DFT results

At the an optimally tuned hybrid with spin-orbit coupling level, rubidium tin tribromide [#33] shows a calculated electronic band gap of 2.2 eV. According to HSE, titanium(II) chloride [#164] has a calculated electronic band gap of 2.7 eV. At the GGA-PBE level, a (100) slab of YScN₂ (≈8-Å-thick layer, film plane {110} in the underlying cubic frame, outermost Y exchanged for In) shows a calculated electronic band gap of 0.0 eV. At the GGA-PBE level, NbWO₄ [#31] (+1.5% [100]/[001] shear strain) shows a calculated electronic band gap of 0.0 eV.